Simulation summary

[PBE] orthorhombic Fe3Co2Pd (Cmmm, #65) (remark: another spin order may be lower): total spin moment per formula unit = 12.56 μB